Calculated properties

At the DFT-LDA level, MgCoB4 (Cmmm) shows a bulk modulus of 223 GPa. According to HSE06 hybrid DFT, the (010) surface of CuAlTeSe (Cc) (ending in Cu over AlTeSe, from the bulk band edges) has a valence band maximum below the vacuum level of 5.75 eV. At the r2SCAN meta-GGA level, Gd1 La15 O24 (C2, monoclinic) (at 600 K) shows a κL of 3.2 W m-1 K-1, an isotopically pure κph of 3.2 W m-1 K-1, a lattice thermal conductivity κL for 100 nm grains of 2.4 W m-1 K-1, a phonon thermal diffusivity Dph of 1.5 mm²/s, a ρc_v of 2.19 MJ/(m³ K) and a Cv-weighted anharmonic phonon linewidth as % of frequency of 5.2. At the rev-vdW-DF2 level, Au3CoSn3 (R-3) (remark: doubtful: it includes the strain energy of another functional's geometry) shows a ΔHf of 0.01 eV/atom. According to PET-OMat-S (machine-learned potential), Ag2CuRu (I-4m2) has a lowest zone-centre optic mode frequency (negative when imaginary) of 125.2 cm-1. At the a learned potential level, amorphous Ge23Si13Te42.2Se21.8 shows a volumetric mass density of 4.520 g/cm^3, a number density of 29.772 atoms/nm³ and a mean coordination number (MCN) of 2.744. At the r²SCAN+rVV10 level, a film of tetragonal Ba₂HfS₄(110) on trigonal SrMg₂As₂(101̄1) shows a work of separation W_sep of 0.79 J/m2, a shortest nearest-neighbor distance across the interface of 2.45 angstrom and an interface dipole barrier of 0.86 eV. At the HSE06 hybrid DFT level, Ag2 O4 Ru1 (Pnma, orthorhombic) shows a computed bandgap of 1.75 eV. According to DFT (PBEsol), Ge1 O8 Zr3 (I4̄2m, tetragonal) has a lowest zone-centre optic mode frequency (negative when imaginary) of 135.3 cm-1, an average lattice thermal conductivity at room temperature of 4.279 W m-1 K-1, a c-axis phonon thermal conductivity κph at room temperature of 3.943 W m-1 K-1 and a mean κ_lat of the monoisotopic crystal at room temperature of 4.304 W m-1 K-1. At the r²SCAN + SOC level, electrons in Ag2 Hf1 O8 P2 (P3̄, trigonal) shows a 900 K Seebeck coefficient when doped to 1e+18 carriers per cubic centimeter of -572 uV/K, a 900 K Seebeck coefficient when doped to 1e+19 carriers per cubic centimeter of -375 uV/K, a 900 K Seebeck coefficient when doped to 1e+20 carriers per cubic centimeter of -188 uV/K and a 900 K Seebeck coefficient when doped to 1e+21 carriers per cubic centimeter of -53 uV/K. According to r²SCAN+rVV10, beta-Sb₂Te₃ has an imaginary part of the interband dielectric function at 0.5 eV of 16, an imaginary part of the interband dielectric function at 0.75 eV of 39, an imaginary part of the interband dielectric function at 1 eV of 52, an imaginary part of the interband dielectric function at 1.25 eV of 71, an imaginary part of the interband dielectric function at 1.5 eV of 45 and an imaginary part of the interband dielectric function at 2 eV of 34. At the HSE06 hybrid DFT level, Ga1 H6 Y1 (R3̄m, rhombohedral) shows a density of states within about 0.2 eV of the Fermi energy of 0.048 states/eV per atom.